First-principles data

crystal	space group	case	method	remark	result
C14H28Co3N6O20P4	P-1, triclinic	neutral nitrogen-site vacancy, N-rich chemical potentials, position 2i, (x, y, z) = (0.04, 0.42, 0.65)	r2SCAN+rVV10	-	formation energy of the unrelaxed defect 8.46 eV
CaMgGa2	P4/mmm, tetragonal	-	r²SCAN	-	maximum ρλ over the transport axes 24.1 ×10⁻¹⁶ Ω m²
Cu2ZnGeSeSTe2	Cm	-	MACE-MPA-0 (machine-learned potential)	without LO-TO splitting	maximum zone-center phonon frequency (no LO-TO splitting) 276 1/cm
Sc4Rh2CuAg	R-3m	-	r²SCAN	-	λ_dip (reflectance) 480 nm; reflectance at the local minimum of the reflection spectrum 30 %